Simulation summary

DFT (LDA) predicts that Mo2InGaO8 (space group Imm2) has a density of states N(E) averaged over approximately EF ± 0.4 eV of 0.451 states/eV per atom, a spin polarization near the Fermi level of 14.46 % and a largest local magnetic moment (spin contribution) of 0.749 Bohr magnetons. TM gives a Fe substitutional on Pt (site 1 of 3) in Pt3Si (space group C2/m) (16.7% Fe-doped) a density of states N(E) averaged over approximately EF ± 0.4 eV of 0.471 states/eV per atom, a spin polarization near the Fermi level of -28.35 %, a total magnetic moment per cell of 2.228 Bohr magnetons and a largest local magnetic moment (spin contribution) of 2.181 Bohr magnetons.